tetragonal TiNbN2 (space group P4/mmm, #123)
functional: LDA
conventional cell volume (Z = 1): 39.10 Å³
volume per atom: 9.776 Å³

rhombohedral Al5As3Bi2 (space group R3m, #160)
functional: PBE0
unit cell volume (hexagonal axes): 787.4 Å³
number of atoms in the cell: 30

monoclinic ZnBe3ReN5 (space group Cc, #9)
functional: r²SCAN
cell volume V (40 atoms): 372.4 Å³
volume per atom: 9.310 Å³

Sc6TcPd5 (space group Cmmm)
functional: PBEsol
volume of the conventional unit cell (24 atoms): 411.4 Å³